Simulation summary

NiMnP₂O₈ in R3, No. 146 | HSE | theoretical least direct gap 2.23 eV
InGa3S6 in Pnma | r²SCAN+rVV10 | theoretical least direct gap 1.94 eV
Ag₂LaO₄ in I4₁/a, No. 88 | HSE | theoretical least direct gap 1.70 eV
C in Fd-3m | GW (G0W0@r²SCAN) | theoretical least direct gap 7.60 eV | quasiparticle weight at valence top 0.84 | quasiparticle weight at conduction bottom 0.85 [measured: smallest direct gap = 7.12 eV (diamond, single crystal, 133 K, reflectance)]
NaV₃P₃O₁₂ in Ima2, No. 46 | HSE | theoretical least direct gap 0.26 eV
Ba4Ag4Si2Te9 in Pbam | HSE | theoretical least direct gap 1.39 eV | theoretical band gap with spin-orbit coupling 0.95 eV | theoretical least direct gap with spin-orbit coupling 1.29 eV
Na2ZnSiO4 in Pc | HSE | theoretical least direct gap 5.37 eV
LiBiO3 in Pccn | HSE | theoretical least direct gap 1.68 eV [measured: optical gap = 1.8 eV (diffuse reflectance)]